DFT results

Calculations on Cd5Zn2S7 in R3m with PBEsol yield a volume of the unit cell (hexagonal axes, Z = 3) of 972.5 Å³.
Calculations on ZrGeO4 in #31 with PET-OMAD-S (machine-learned potential) yield a volume of the unit cell of 132.6 Å³, a number of atoms in the cell of 12 and a volume per atom of 11.05 Å³.
Calculations on CoNi3Si8 in #221 with PBE yield a volume of the unit cell (12 atoms) of 158.2 Å³.
Calculations on Pd4InGaAl4 in #12 with SOGGA yield a volume of the unit cell of 328.5 Å³, a number of atoms in the cell of 20 and a volume per atom of 16.42 Å³.
Calculations on HfPdAuIn in #44 with PET-OMAD-S (machine-learned potential) yield a volume of the unit cell of 143.5 Å³, a number of formula units Z of 2 and a volume per atom of 17.93 Å³.
Calculations on C18H16CoN6O2S2 in #2 with r2SCAN+rVV10 yield a volume of the unit cell (45 atoms) of 459.5 Å³.
With PET-MAD-S 1.6 (machine-learned potential), we obtain for CdTe a volume of the unit cell of 281.6 Å³ and a number of atoms in the cell of 8.
With PBE, we obtain for PdN2 in #141 a volume of the unit cell of 152.4 Å³ and a number of formula units Z of 4.